Computed values

Crystal; Symmetry; Method; Result
PdCuTe2; C2/m; r²SCAN; "mean Cu Bader volume 13.3 Å3; mean Pd Bader volume 18.8 Å3; mean Te Bader volume 29.3 Å3"
AlCa2Ba; P4mm; r²SCAN; "mean Ba Bader volume 36.7 Å3; mean Ca Bader volume 35.2 Å3; mean Al Bader volume 49.2 Å3"
Mg2SrCs3H9; P-3m1; r²SCAN; "mean Cs Bader volume 33.6 Å3; mean Sr Bader volume 19.6 Å3; mean Mg Bader volume 6.6 Å3; mean H Bader volume 13.8 Å3"
TaCo4Zn; F-43m; r²SCAN; "mean Ta Bader volume 14.2 Å3; mean Co Bader volume 11.8 Å3; mean Zn Bader volume 12.1 Å3"
RuCoLa2O8; P-1; r²SCAN+U; "mean La Bader volume 17.4 Å3; mean Co Bader volume 11.9 Å3; mean Ru Bader volume 8.9 Å3; mean O Bader volume 12.3 Å3"
Cr2GaBiS6; P21/m; r²SCAN; "mean Bi Bader volume 21.9 Å3; mean Ga Bader volume 12.5 Å3; mean Cr Bader volume 9.9 Å3; mean S Bader volume 25.1 Å3"
OsAgTlCl6; C2; r²SCAN+rVV10; "mean Tl Bader volume 31.4 Å3; mean Ag Bader volume 21.2 Å3; mean Os Bader volume 13.8 Å3; mean Cl Bader volume 28.5 Å3"